DFT results

Within DFT (r2SCAN), PdSi6 (space group P21/m) is found to have a ρ of 3.51 g cm⁻³, a decomposition energy (negative if stable) of 100 meV/atom, a cohesive energy of the solid of 4.63 eV atom⁻¹ and a DOS at E$_F$ of 0.11 per eV per atom.

Within DFT (r2SCAN), Ba$_{12}$InSi$_5$ (space group Immm) is found to have an electron occupation of the 5p subshell per barium atom of 6.0, an occupied Ba 5p band centre relative to E$_F$ of -14.22 eV, an electron occupation of the 5s subshell per indium atom of 1.7, an occupied In 5s band centre relative to E$_F$ of -4.63 eV, an electron occupation of the 5p subshell per indium atom of 3.4 and an occupied In 5p band centre relative to E$_F$ of -0.51 eV.

Ba$_2$BiPdO$_6$ (space group C2/m) was studied in DFT (r2SCAN), where its E(VB) − E(VB−1) in the spin channel of the valence-band maximum equals 0.00 eV.

In substituting for Pb in SrCaPb (space group Pnma) (1 in 8) was studied in PET-OMat-S+D3(BJ) (machine-learned potential), where its ΔE$_{sub}$ equals 0.82 eV.

CoCrS$_2$ (space group P$\bar{4}$m2) was studied in r2SCAN+rVV10, where its Co 3d projected DOS at the Fermi level (states/eV per Co atom) equals 0.54, its Cr 3d projected DOS at the Fermi level (states/eV per Cr atom) equals 0.27 and its S 3p projected DOS at the Fermi level (states/eV per S atom) equals 0.057.

BiMoF$_6$ (space group R$\bar{3}$) was studied in r2SCAN+U, where its d$_{NN}$(Mo–F) equals 2.07 angstrom and its d$_{NN}$(Bi–F) equals 2.27 angstrom.

An iron dopant on a gallium site (FeGa) in rock salt gallium telluride (space group Fm$\bar{3}$m) (substituted fraction x = 1/27) was studied in DFT (LDA) (remark: doubtful), where its density of electronic states g(E) within roughly 0.4 eV on either side of the Fermi level equals 0.411 states/eV per atom.

Cs2NiMnS4 (space group Fddd) was studied in r2SCAN + SOC, where its magnetic anisotropy energy (MAE) equals 0.044 meV per magnetic atom.

Within DFT (r2SCAN), a (100) slab of copper indium telluride (CuInTe$_2$) (space group Pmn2$_1$) (6.6 Å thick layer) is found to have a theoretical energy gap of 0.72 eV. In the lab, bulk CuInTe2 (chalcopyrite, I-42d) shows a band gap of 0.95 eV (298 K).

Within optB88-vdW, Ca2Pt6Si (space group C2/m) (remark: doubtful: it includes the strain energy of another functional's geometry) is found to have a ΔH$_f$ of -0.83 eV atom⁻¹.

Within hybrid DFT (HSE06), Gd2Co5IrPt4 (space group Immm) (remark: doubtful: the cell isn't fully relaxed) is found to have a theoretical energy gap of 0.00 eV.

Within r2SCAN + SOC, Cs$_2$SrCu$_2$Cl$_6$ (space group C2/m) is found to have a spin-splitting energy ΔE (VB) of 0.00 meV, a coefficient α of the SOC-induced valence-band spin splitting of 0.00 eV Å, a CB spin splitting of 0.00 meV and a spin-splitting coefficient α$_{CB}$ of 0.00 eV Å.

Within DFT (r2SCAN), EuAl$_2$AmO$_6$ (space group Imm2) is found to have a ΔH$_f$ of -3.30 eV atom⁻¹.

NaMgHgF5 (space group C2/c) was studied in r2SCAN shifted to the HSE06 gap, where its refractive index at 589 nm in a direction 63° from the a axis equals 1.47, its 589 nm refractive index for polarization 24° off the c-axis equals 1.52 and its RI at 589 nm (along b) equals 1.54.

Within r2SCAN+rVV10, the ZrTe$_3$(001) [P2$_1$/m]/SnSe(010) [Cmcm] interface is found to have a shortest nearest-neighbor distance across the interface of 3.57 angstrom and an interface dipole of 0.342 eV.

Within DFT (r2SCAN), La2YB10O19 (space group C2) is found to have an electron occupation of the 2p subshell per boron atom of 0.6, an occupied B 2p band centre relative to E$_F$ of -10.06 eV, an electron occupation of the 2p subshell per oxygen atom of 4.0 and an occupied O 2p band centre relative to E$_F$ of -8.27 eV.

Within hybrid DFT (HSE06), Li$_3$PmSc$_2$S$_6$ (space group C2/m) (remark: 4f levels left out) is found to have a theoretical minimum direct band gap of 3.12 eV.

ordered NaAl$_{0.5}$Ga$_{0.5}$Te$_2$ (space group Pc) was studied in DFT (r2SCAN), where its electron band mass equals 0.33 m_0.

Li on Mg's site in MgZnSe2 (space group I-42d) (in the growth that favours it most) was studied in r2SCAN+rVV10 with HSE06 band edges (remark: further charges may be stable), where its defect formation energy at mid-gap equals 0.06 eV.

Within DFT (r2SCAN), Ra$_2$BiIrO$_6$ (space group Fm$\bar{3}$m) is found to have an EFG V$_{zz}$ (Bi) of 0.00 ×10²¹ V/m², an EFG V$_{zz}$ (O) of 9.78 ×10²¹ V/m², an asymmetry parameter of the electric field gradient at O of 0.00, a modulus of the oxygen nuclear quadrupole coupling e²Qq/h of 6.06 MHz and a highest-frequency O NQR line of 1.82 MHz.

Li$_3$BaCrN$_3$ (space group R$\bar{3}$) was studied in DFT (r2SCAN), where its ΔH$_f$ equals -0.76 eV atom⁻¹.

Within DFT (r2SCAN), NaHf$_7$Si$_7$Te$_7$ (space group C2/c) is found to have a magnetic moment per atom of 0.00 μB/atom.

HfRh$_6$Al$_5$ (space group Cmmm) was studied in DFT (r2SCAN), where its rigidity modulus equals 78.2 GPa, its Young's modulus equals 209 GPa, its lateral contraction ratio ν equals 0.33, its ρ equals 9.23 g cm⁻³, its bulk modulus −V(∂P/∂V) equals 208 GPa and its A^U equals 2.1.

Within r2SCAN+rVV10, RbScInTe$_3$ (space group P2$_1$/m) is found to have a volume of 34.7 Å³/atom.

A magnesium dopant on an aluminum site (MgAl) in TlAlGeS$_3$ (space group P2$_1$/m) was studied in hybrid DFT (HSE06), where its E(−1/0) - E$_{VBM}$ equals 0.01 eV and its E$_{CBM}$ - E(−1/0) equals 1.10 eV.

ScGaN2 (space group Cm) (+2% uniaxial strain along [010], other dimensions held) was studied in DFT (r2SCAN), where its lowest optical phonon frequency at Γ (imaginary shown as negative) equals 134.1 1/cm.

Within r2SCAN+rVV10, Cmce KO(110) on Pnma Ca3SiO(001) is found to have a work of separation of 1.82 J/m^2 and a shortest nearest-neighbor distance across the interface of 2.12 angstrom.

Within DFT (r2SCAN), CaAl2Sb2O7 (space group R32) is found to have a bulk elastic modulus of 68 GPa.

Electrons in delafossite CuGaO2 (space group R-3m) was studied in HSE06 + SOC, where its S (300 K, doping 1e+18 cm⁻³) equals -398 μV/K, its S (300 K, doping 1e+19 cm⁻³) equals -208 μV/K and its S (300 K, doping 1e+20 cm⁻³) equals -65 μV/K.

molybdenum trioxide (MoO$_3$) (space group Pna2$_1$) (temp. 600 K) was studied in DFT (r2SCAN), where its intragrain lattice thermal conductivity along a for a grain size of 100 nm equals 2.3 W/(m·K), its single-grain lattice thermal conductivity κ$_l$ (b axis, 100 nm grain) equals 1.9 W/(m·K) and its κ$_L$ along c in a single 100 nm grain equals 4.2 W/(m·K).

ordered Sr$_{0.5}$Ca$_{0.5}$HfO$_3$ (space group Pmc2$_1$) was studied in hybrid DFT (HSE06), where its bulk modulus K at the HSE06 level equals 166 GPa, its G$_{HSE06}$ equals 99 GPa and its modulus of elasticity (HSE06) equals 247 GPa.

Within DFT (r2SCAN), UHfN$_2$ (space group R$\bar{3}$m) is found to have a reflectance (λ = 450 nm) of 30 %, a reflectance (λ = 550 nm) of 43 %, a reflectance (λ = 633 nm) of 54 % and a reflectance (λ = 650 nm) of 56 %.